Simulation summary

Formula & Space group & Method & Result \\
\hline
K₂U₃TaO₁₂ & C2/m, monoclinic & HSE06 & maximum absolute local magnetic moment on U (atomic-sphere integration) 0.87 μB \\
CaGa₂VO₆ & C2/c, monoclinic & HSE06 & maximum absolute local magnetic moment on V (atomic-sphere integration) 0.74 μB \\